Task: estimate the optB86b-vdW result for cubic Ag1 Au1 Mg1 Y1 (space group No. 216).
Answer: volume 20.5 Å³/atom

Q: What does DFT-r2SCAN give for tetragonal Cs1 H2 Na1 S2 (space group No. 87)?
A: The mean Bader charge (Cs) is 0.81 e, the mean Bader charge (Na) is 0.86 e, the mean Bader charge (H) is -0.07 e and the mean Bader charge (S) is -0.77 e.

Task: estimate the r2SCAN+rVV10 result for Y2GaTe (space group Cmcm).
Answer: resistivity times mean free path along worst axis 35.6 ×10⁻¹⁶ Ω m² and spin polarisation of current 4 %

Q: What does DFT-r2SCAN give for tetragonal Ca1 Mg2 N1 Sb1 (space group No. 123)?
A: The mean phonon frequency (Ca) is 226 cm-1, the mean phonon frequency (Mg) is 218 cm-1, the mean phonon frequency (Sb) is 106 cm-1 and the mean phonon frequency (N) is 402 cm-1.

Task: estimate the r2SCAN+U result for orthorhombic Ba2 Co1 F6 (space group No. 64).
Answer: mean spins with what they induce (Co) 3 μB

Task: estimate the DFT-HSE06 result for orthorhombic Ca3 Mn1 O4 (space group No. 65).
Answer: sizes of the largest moments within atomic spheres (Mn) 4.37 μB

Q: What does DFT-HSE06 give for tetragonal Ga1 Ir2 Mn1 (space group No. 123)?
A: The lowest optical phonon at the zone centre (negative if imaginary) is 111.7 cm⁻¹.

Q: What does DFT-r2SCAN give for orthorhombic Al2 Ga1 Zn5 (space group No. 71)?
A: The interband ε2 (0.5 eV) is 150, the interband ε2 (0.75 eV) is 107, the interband ε2 (1 eV) is 88, the interband ε2 (1.25 eV) is 63, the interband ε2 (1.5 eV) is 47 and the interband ε2 (2 eV) is 20.